DFT results

r2SCAN with HSE06 band edges run on orthorhombic BaAl4S7 [Pmn2_1, No. 31], sulfur antisite on the aluminum site (S_Al), 4b site (0.25, 0.18, 0.42) (remark: further charges may be stable) finished: ε(3+/2+) − E_v = 0.51 eV, E_c − ε(3+/2+) = 3.64 eV, ε(2+/+) − E_v = 0.53 eV, E_c − ε(2+/+) = 3.62 eV, ε(+/0) − E_v = 1.06 eV, donor ionization energy (+/0) = 3.09 eV
r2SCAN meta-GGA run on FeIr2 [Cmcm] finished: plasma frequency = 3.49 eV, rms electron group velocity at E_F = 2.77 ×10⁵ m/s, ρ_0λ product = 12.4 ×10⁻¹⁶ Ω m², smallest principal plasma frequency = 3.16 eV, maximum plasma energy ħω_p = 4.06 eV, figure of merit ρλ along the optimal transport axis = 9.74 ×10⁻¹⁶ Ω m²
r2SCAN meta-GGA run on trigonal Au7Zn2Al [P3m1, No. 156] finished: mean atoms-in-molecules (AIM) charge on Au = -0.47 e, mean atoms-in-molecules (AIM) charge on Zn = 0.66 e, mean atoms-in-molecules (AIM) charge on Al = 2.00 e
r2SCAN meta-GGA run on monoclinic CuMgCl3 [P2_1/m, No. 11] finished: r2SCAN band gap before spin-orbit correction = 2.51 eV
SevenNet-l3i5 (machine-learned potential) run on La3Pd [Pnma] finished: bulk modulus B_0 = 33 GPa
DFT-LDA run on bronze-phase titanium(IV) oxide, ε = +1% along [010], all other strain components zero finished: computed band gap = 2.66 eV; vs expt.: TiO2 (TiO2 (B), C2/m): band gap 3.0 eV (n-type)
r2SCAN meta-GGA run on delta-zirconium(II) hydride finished: imaginary part of the interband dielectric function at 0.5 eV = 37, imaginary part of the interband dielectric function at 0.75 eV = 33, imaginary part of the interband dielectric function at 1 eV = 28, imaginary part of the interband dielectric function at 1.25 eV = 26, imaginary part of the interband dielectric function at 1.5 eV = 25, imaginary part of the interband dielectric function at 2 eV = 18
r2SCAN meta-GGA run on hexagonal La (lanthanum metal) [P6/mmm, No. 191] finished: elastic constant C11 = 38.9 GPa, elastic constant C12 = 29.9 GPa, elastic constant C13 = 13.1 GPa, elastic constant C33 = 46.2 GPa, elastic constant C44 = 7.5 GPa
HSE06 hybrid DFT run on orthorhombic SrSnTeSe [Pmm2, No. 25] finished: computed band gap = 0.69 eV
r2SCAN meta-GGA run on tetragonal LaYSbO2 [I4mm, No. 107] finished: lanthanum electric field gradient (V_zz) = 0.76 ×10²¹ V/m², lanthanum electric field gradient (EFG) asymmetry parameter = 0.00, size of the La NMR quadrupolar coupling C_Q = 3.77 MHz, La NQR frequency ν_NQR (highest line) = 0.808 MHz, yttrium electric field gradient (V_zz) = 7.10 ×10²¹ V/m², yttrium electric field gradient (EFG) asymmetry parameter = 0.00
r2SCAN+rVV10 run on triclinic AgAu2F8 [P-1, No. 2] finished: rigidity modulus = 9.8 GPa, elastic modulus = 26.9 GPa, transverse contraction ratio = 0.38, D_calc = 6.92 g/cm^3, incompressibility K = 34.4 GPa, universal anisotropic index = 6.3
r2SCAN meta-GGA run on orthorhombic CsZnAmSe2S [Cmcm, No. 63] finished: bulk modulus B_0 = 26 GPa